Computed values

Within DFT (r2SCAN), Gd3NbO7 (P-1) is found to have a net spin moment of 0.00 μB/atom. Ba2Ta2O7 (Cmcm) was studied in DFT (r2SCAN), where its atomic volume equals 14.8 Å³ per atom. Within r2SCAN with HSE06 band edges, V_Bi in kyawthuite (bismuth antimonate) (C2/c) (in the growth that favours it most) (remark: further charges may be stable) is found to have a defect formation energy at mid-gap of 3.54 eV. Within DFT (r2SCAN), pyrite-type magnesium ditelluride is found to have a net spin moment of 0.00 μB/atom. SnGe3Se4 (Pm) was studied in r2SCAN+rVV10, where its mh at 18° to the (100) plane normal equals 0.29 mₑ, its effective hole mass parallel to b equals 0.42 mₑ and its valence-band hole effective mass at an angle of 18° to c equals 1.9 mₑ. SrZnAs2 (Pnma) was studied in DFT (r2SCAN), where its dNN(Zn–As) equals 2.54 angstrom, its shortest As–As distance equals 2.57 angstrom and its dNN(Sr–As) equals 3.14 angstrom. Within DFT (r2SCAN), LaRh2As2 (I4/mmm) is found to have an unscreened Drude plasma frequency ħω_p of 4.29 eV, a minimum Drude plasma frequency over polarization directions of 3.97 eV, a lowest-energy plasmon of 14.68 eV, an αs (opaque sample) of 42 %, a visible transmittance T_vis at a film thickness of 10 nm of 29 % and a spectral width of the hyperbolic regime of 0.00 eV. Within r2SCAN+rVV10, a hexagonal Ti2AlN(0001)/cubic gallium phosphide (111)B junction is found to have a minimum atom–atom distance between film and substrate of 2.39 angstrom and an interface dipole barrier of -0.574 eV. Ti10In3Sb3 (P-62m) was studied in DFT (r2SCAN), where its average QTAIM charge of Ti equals 1.00 e, its average QTAIM charge of In equals -1.55 e and its average QTAIM charge of Sb equals -1.77 e. V_Te in Mg3TeSe2 (Cc) (in the growth that favours it most) was studied in r2SCAN+rVV10 with HSE06 band edges (remark: further charges may be stable), where its defect formation energy at mid-gap equals 1.71 eV. Within DFT (r2SCAN), Na2PbMgO4 (P2/m) is found to have an electron effective mass of 0.35 mₑ. Within hybrid DFT (HSE06), Ir4GeSi (P4/mmm) is found to have a min. optical phonon freq. at Γ (imag. as negative) of 92.03 cm-1. Nb2MoSi2 (P4/mbm) was studied in DFT (r2SCAN), where its shear modulus μ equals 131 GPa, its Young's modulus (Y) equals 327 GPa, its Poisson's ratio ν equals 0.25, its mass density equals 7.32 g/cc, its incompressibility K equals 216 GPa and its AU equals 0.18. Sn_i^{×} in Cs2SnHgBr6 (Fm-3m) (40-atom cell) was studied in DFT (r2SCAN), where its greatest distance moved by any host atom equals 0.805 angstrom. tau-Ni20AlB14(100) surface (outermost layer B, subsurface 4 B) was studied in DFT (r2SCAN), where its electron work function equals 5.42 eV. Within DFT (r2SCAN), Ca2Te2O7 (Cm) is found to have an electron effective mass me* at 9° to [101] of 1.2 mₑ, a b-axis electron effective mass of 1.5 mₑ and a me* (26° from [001]) of 1.6 mₑ. Within r2SCAN shifted to the HSE06 gap, CsSr2TaO5 (Immm) is found to have an index of refraction along a at a wavelength of 589 nm of 1.93, a refractive index nb at 589 nm of 1.95 and a n (E ∥ c, λ = 589 nm) of 2.01. caesium uranate (I4/mmm) was studied in DFT (r2SCAN), where its phonon contribution to the Helmholtz free energy (T = 50 K) equals 43 meV/atom, its phonon contribution to the Helmholtz free energy (T = 100 K) equals 38 meV/atom, its phonon contribution to the Helmholtz free energy (T = 200 K) equals 19 meV/atom, its phonon contribution to the Helmholtz free energy (T = 298 K) equals -9 meV/atom, its phonon contribution to the Helmholtz free energy (T = 600 K) equals -136 meV/atom and its phonon contribution to the Helmholtz free energy (T = 1000 K) equals -363 meV/atom. C16H28Cl2N4NiO8 (P-1) was studied in r2SCAN+rVV10 shifted to the HSE06 gap, where its refractive index in the long-wavelength limit equals 1.62, its high-frequency dielectric constant equals 2.62, its index of refraction at 589 nm equals 1.63, its long-wavelength refractive-index anisotropy equals 0.147, its birefringence (λ = 589 nm) equals 0.159 and its Vd equals 52. Zn4P6N12S (I-43m) was studied in DFT (r2SCAN), where its shear modulus μ equals 87.4 GPa, its Young's modulus (Y) equals 223 GPa, its Poisson's ratio ν equals 0.28, its mass density equals 3.93 g/cc, its incompressibility K equals 165 GPa and its AU equals 0.22. Measurements on it find a density of 3.86 g/cm³ (cubic, X-ray density from lattice parameter). niobium monoarsenide (P-6m2) was studied in DFT (r2SCAN), where its percent expansion of the a axis for 1% volume expansion equals 0.43 and its percent c-axis strain at 1% volumetric strain equals 0.14. Within r2SCAN with HSE06 band edges, F_O in RbZn(HSeO3)2Cl (P2/c) (site 4g at 0.03 0.22 0.93, in the growth that favours it most) is found to have an E_form at the VBM (q = +1) of -1.37 eV, an E_form at the VBM (q = 0) of 1.19 eV and an E_form at the VBM (q = -1) of 4.51 eV. LaPtZn (Pnma) was studied in DFT (r2SCAN), where its reflectance at a wavelength of 450 nm equals 41 %, its reflectance at a wavelength of 550 nm equals 50 %, its reflectance at a wavelength of 633 nm equals 52 % and its reflectance at a wavelength of 650 nm equals 53 %. Rb3KMg2Sn2 (Pm) was studied in DFT (r2SCAN), where its Mg quadrupolar coupling constant CQ (absolute value) equals 19.4 MHz and its highest pure quadrupole resonance frequency of magnesium equals 5.81 MHz. LaAcCrN4 (P21/m) was studied in DFT (r2SCAN), where its atomic volume equals 16.0 Å³ per atom. Within r2SCAN+rVV10 shifted to the HSE06 gap, CaYAgTe3 (C2/m) is found to have a refractive index in the long-wavelength limit of 2.93, a high-frequency dielectric constant of 8.57, an index of refraction at 589 nm of 3.46, a long-wavelength refractive-index anisotropy of 0.111, a birefringence (λ = 589 nm) of 0.242 and an optical absorption edge at 1 μm⁻¹ (direct transitions only) of 1.72 eV. Ca3Cr2Ti3O12 (Ia-3d) (at 600 K) was studied in r2SCAN+U, where its κL equals 3.1 W m⁻¹ K⁻¹, its lattice thermal conductivity without isotope scattering equals 3.1 W m⁻¹ K⁻¹, its phonon thermal conductivity κph in grains of size 100 nm equals 2.6 W m⁻¹ K⁻¹, its lattice thermal diffusivity αL equals 0.97 mm²/s, its isochoric heat capacity per unit volume equals 3.15 MJ/(m³ K) and its anharmonic phonon linewidth as a percentage of phonon frequency (weighted by heat capacity) equals 3.8. Ca2ZnSi2O7 (P-421m) was studied in DFT (r2SCAN) (remark: signs depend on the cell's orientation), where its nonlinear optical coefficient d14 equals -0.06 pm/V. InMoS3 (P312) was studied in rev-vdW-DF2, where its E_f equals -0.77 eV per atom. LaMg2VN4 (Pmn21) (at 600 K) was studied in DFT (r2SCAN), where its median mean free path Λ of thermal energy carriers equals 27 nm, its median heat-carrier speed equals 2.7 km/s and its median heat-carrier lifetime equals 9.3 ps. Within r2SCAN+U, Mg2ScWO6 (P1) is found to have a net spin moment of 0.00 μB/atom. Within r2SCAN+rVV10, Ta2PdS6 (C2/m) is found to have an imaginary part of the interband dielectric function at 3 eV of 8.9 and an imaginary part of the interband dielectric function at 5 eV of 9.9.